HSE predicts that HAs<sub>3</sub>O<sub>6</sub> (P2<sub>1</sub>/c, no. 14) has a cell volume V of 639.2 Å³ and a number of atoms in the cell of 40.
rigid-ion Morse (force field) predicts that α-quartz SiO<sub>2</sub> (P3<sub>2</sub>21, no. 154) has a cell volume V of 114.1 Å³ and a number of atoms in the cell of 9.
r²SCAN gives half-Heusler TiCoSb (F-43m, no. 216) a cell volume V (12 atoms) of 200.5 Å³.
HSE gives MgSc<sub>2</sub>In (P4/mmm, no. 123) a cell volume V (Z = 1) of 90.03 Å³.
GGA-PBEsol gives Y3P2Bi (P-3m1) a cell volume V (Z = 2) of 293.1 Å³.
GGA-PBEsol predicts that CdSbP (P1, no. 1) has a cell volume V (6 atoms) of 154.0 Å³.
BEEF-vdW predicts that O (P41212) has a cell volume V (8 atoms) of 150.3 Å³ and a volume per atom of 18.78 Å³.
GGA-PBEsol gives Mn<sub>2</sub>Ni<sub>3</sub> (C2/m, no. 12) a cell volume V of 104.0 Å³ and a number of formula units Z of 2.
r2SCAN+rVV10 gives C<sub>13</sub>H<sub>6</sub>F<sub>4</sub>I<sub>2</sub>N<sub>2</sub>S (P-1, no. 2) a cell volume V (Z = 2) of 761.0 Å³ and a volume per atom of 13.59 Å³.
SevenNet-l3i5 (machine-learned potential) gives α-Co (P6<sub>3</sub>/mmc, no. 194) a cell volume V of 21.62 Å³ and a number of atoms in the cell of 2.
GFN1-xTB (tight binding) gives Mo2SSe3 (C2/m) (remark: doubtful: it relaxed to a cell whose proportions differ from the given one's by over 8%) a cell volume V of 472.3 Å³ and a number of formula units Z of 4.
MACE-MPA-0 (machine-learned potential) gives Pd<sub>7</sub>Sn (Fm-3m, no. 225) a cell volume V (Z = 4) of 514.4 Å³.
HISS+SOC gives W<sub>5</sub>TiN<sub>6</sub> (P3m1, no. 156) a cell volume V of 138.0 Å³ and a number of atoms in the cell of 12.
PBE+U predicts that LiCrMn<sub>3</sub>O<sub>8</sub> (R3m, no. 160) has a cell volume V (hexagonal axes, 39 atoms) of 428.6 Å³.
MACE-MPA-0 (machine-learned potential) gives BaSr<sub>2</sub>HfSn<sub>2</sub>O<sub>9</sub> (P3m1, no. 156) a cell volume V (15 atoms) of 213.1 Å³.
r²SCAN predicts that PtInSi2 (P21/m) has a cell volume V of 1520 Å³ and a number of atoms in the cell of 80.
r²SCAN predicts that HfNb<sub>2</sub>N (P4/nmm, no. 129) has a cell volume V (8 atoms) of 120.7 Å³ and a volume per atom of 15.09 Å³.
r²SCAN predicts that Ta<sub>2</sub>Co<sub>13</sub>Ni<sub>8</sub>B<sub>6</sub> (Fm-3m, no. 225) has a cell volume V (Z = 4) of 1143 Å³.
GGA-PBE predicts that TlCdCl<sub>3</sub> (Pnma, no. 62) has a cell volume V of 566.0 Å³ and a number of formula units Z of 4.
r²SCAN gives NaGe2 (I41/amd) a cell volume V of 287.9 Å³ and a number of formula units Z of 4.
LDA predicts that Sr<sub>2</sub>Mg<sub>2</sub>HfScPt<sub>4</sub> (C222, no. 21) has a cell volume V of 427.1 Å³ and a number of formula units Z of 2.
r2SCAN+U gives Ca<sub>2</sub>TaVO<sub>6</sub> (P2<sub>1</sub>/m, no. 11) a cell volume V (20 atoms) of 233.8 Å³ and a volume per atom of 11.69 Å³.
r2SCAN+U predicts that NaCrF6 (R-3) has a cell volume V (hexagonal axes) of 327.1 Å³ and a number of atoms in the cell of 24.
SevenNet-l3i5+D3(BJ) (machine-learned potential) predicts that Cd<sub>2</sub>HgZnS<sub>4</sub> (Pm, no. 6) has a cell volume V of 191.3 Å³ and a number of formula units Z of 1.